Computed values

[DFT (r2SCAN)] Zr2Ir in I4/mcm, +1.5% shear strain between [100] and [001]: mean nearest-neighbour distance = 2.790 Å, d_min(Zr–first shell) = 2.790 Å, maximum distance from Zr to its first-shell neighbors = 3.703 Å
[hybrid DFT (HSE06)] Hf2NbV5S12 in #1, (001)-plane biaxial strain: +3.6%, cell clamped out of plane: mean nearest-neighbour distance = 2.353 Å, d_min(Nb–first shell) = 2.396 Å, maximum distance from Nb to its first-shell neighbors = 2.898 Å
[r2SCAN+rVV10] Ba3Bi2Se6 in #166, constrained to the Sr3Bi2Se6 lattice: mean nearest-neighbour distance = 3.037 Å, average of the 6 shortest interatomic distances from the Ba site = 3.163 Å
[DFT (r2SCAN)] Nb4CuSn in #97, constrained to the Nb4CuGa lattice: mean nearest-neighbour distance = 2.612 Å, average of the 10 shortest interatomic distances from the Sn site = 2.668 Å
[DFT (r2SCAN)] MgCuPd2 in #123, constrained to the MgPtPd2 lattice: mean nearest-neighbour distance = 2.772 Å, average of the 12 shortest interatomic distances from the Cu site = 2.779 Å
[DFT (PBEsol)] CaMgAuIn, (110) film, thickness ≈ 12 Å, indices referred to the ordered cell, Cd substituted for the outermost In: mean nearest-neighbour distance = 2.795 Å, out-of-plane distance between the outermost atoms = 11.10 Å, substituent–host nearest-neighbor distance in the film = 2.754 Å
[DFT (r2SCAN)] Ge5Si4C in Imm2, +1% biaxial strain in the (001) plane, other dimensions held: mean nearest-neighbour distance = 2.305 Å, d_min(Ge–first shell) = 2.367 Å, maximum distance from Ge to its first-shell neighbors = 2.414 Å
[r2SCAN+D3(BJ)] h-ditungsten trinitride, uniaxial [0001] strain of +3.6%, laterally clamped: mean nearest-neighbour distance = 2.046 Å, d_min(W–first shell) = 2.003 Å, maximum distance from W to its first-shell neighbors = 2.217 Å
[DFT (r2SCAN)] FeSe4 in #12, constrained to the RuSe4 lattice: mean nearest-neighbour distance = 2.392 Å, average of the 6 shortest interatomic distances from the Fe site = 2.421 Å
[DFT (r2SCAN)] Ta2Ir2Al in #127, constrained to the Ta2Co2Al lattice: mean nearest-neighbour distance = 2.479 Å, average of the 9 shortest interatomic distances from the Ir site = 2.568 Å
[DFT (r2SCAN)] TaWN (100) in #129, 6.1 Å slab: mean nearest-neighbour distance = 2.094 Å, slab thickness between the outermost nuclei = 4.601 Å, minimum interatomic distance = 1.990 Å
[DFT (r2SCAN)] ordered Hf0.5Ti0.5N (010) in #59, 8.7 Å slab: mean nearest-neighbour distance = 2.116 Å, slab thickness between the outermost nuclei = 6.673 Å, minimum interatomic distance = 2.038 Å
[DFT (PBEsol)] ScTi3, (001) film, film thickness ca. 9 Å, {0001} surface in the underlying hexagonal setting, La substitution at the outermost Sc positions: mean nearest-neighbour distance = 2.761 Å, out-of-plane distance between the outermost atoms = 8.650 Å, substituent–host nearest-neighbor distance in the film = 3.110 Å
[hybrid DFT (HSE06)] Rb2VCl3F in Immm, (100) surface, 10.5 Å film (remark: not the ground state): mean nearest-neighbour distance = 2.594 Å, slab thickness between the outermost nuclei = 8.918 Å, minimum interatomic distance = 2.008 Å
[hybrid DFT (HSE06)] AuCoO2 in #194, uniaxial [0001] strain of -2.25%, laterally clamped: mean nearest-neighbour distance = 1.936 Å
[DFT (r2SCAN)] Zr3Co in #63, +0.75% [010]/[001] shear strain: mean nearest-neighbour distance = 2.579 Å, d_min(Co–first shell) = 2.565 Å, maximum distance from Co to its first-shell neighbors = 2.616 Å
[DFT (r2SCAN)] Pb4SnSeTe4 (11-20) in #166, 4.5 Å slab: mean nearest-neighbour distance = 2.948 Å, slab thickness between the outermost nuclei = 2.247 Å, minimum interatomic distance = 2.838 Å
[DFT (r2SCAN)] Ir7Cd in #225, constrained to the Ir7Ga lattice: mean nearest-neighbour distance = 2.716 Å, average of the 12 shortest interatomic distances from the Cd site = 2.716 Å
[DFT (r2SCAN)] La2SbTe3 (100) in #129, 4.4 Å slab: mean nearest-neighbour distance = 3.109 Å, slab thickness between the outermost nuclei = 3.802 Å, minimum interatomic distance = 2.922 Å
[DFT (r2SCAN)] Ni3GeSi2 in #25, +4.5% [001]/[100] shear strain: mean nearest-neighbour distance = 2.324 Å, d_min(Ni–first shell) = 2.289 Å, maximum distance from Ni to its first-shell neighbors = 2.756 Å
[DFT (r2SCAN)] Ti2MoAu in P4/mmm, (110) surface, 6.8 Å film: mean nearest-neighbour distance = 2.664 Å, slab thickness between the outermost nuclei = 4.437 Å, minimum interatomic distance = 2.604 Å
[DFT (PBEsol)] Co4Pd in P-3m1, (10-10) surface, 8.8 Å film: mean nearest-neighbour distance = 2.419 Å, slab thickness between the outermost nuclei = 7.653 Å, minimum interatomic distance = 2.360 Å
[DFT (r2SCAN)] Ga2B3NAs4 in R3m, on the lattice of Ga2B3NP4: mean nearest-neighbour distance = 1.969 Å, average first-shell bond length around the As site = 2.106 Å
[DFT (PBEsol)] hcp Co in P63/mmc, spins up-down-up-down: mean nearest-neighbour distance = 2.435 Å
[DFT (r2SCAN)] BaZn2AsSb in P4/nmm, (100) surface, 4.8 Å film: mean nearest-neighbour distance = 2.750 Å, slab thickness between the outermost nuclei = 2.795 Å, minimum interatomic distance = 2.563 Å
[DFT (r2SCAN)] RhAu3Cu4 (100) in #12, 4.0 Å slab: mean nearest-neighbour distance = 2.558 Å, slab thickness between the outermost nuclei = 2.707 Å, minimum interatomic distance = 2.491 Å
[hybrid DFT (HSE06)] rock salt indium nitride in #225, +6.75% [110]/[001] shear strain: mean nearest-neighbour distance = 2.320 Å, d_min(N–first shell) = 2.320 Å, maximum distance from N to its first-shell neighbors = 2.321 Å
[DFT (PBEsol)] Sc4In3Te in #65, constrained to the Sc4Bi3Te lattice: mean nearest-neighbour distance = 2.906 Å, average of the 6 shortest interatomic distances from the In site = 2.980 Å
[DFT (PBEsol)] In2Au4AsBi in Fmmm, on the lattice of In2Au4SbBi: mean nearest-neighbour distance = 2.786 Å, average of the 6 shortest interatomic distances from the As site = 2.792 Å
[DFT (PBEsol)] AuPb in P21/m, on the lattice of AuSn: mean nearest-neighbour distance = 2.808 Å, average of the 6 shortest interatomic distances from the Pb site = 2.902 Å
[hybrid DFT (HSE06)] Rb4SnPb3Br12 in #87, constrained to the Cs4SnPb3Br12 lattice: mean nearest-neighbour distance = 3.134 Å, average of the 8 shortest interatomic distances from the Rb site = 3.897 Å
[DFT (r2SCAN)] Y2HfO3 in #139, constrained to the Y2HfN3 lattice: mean nearest-neighbour distance = 2.314 Å, average of the 6 shortest interatomic distances from the O site = 2.385 Å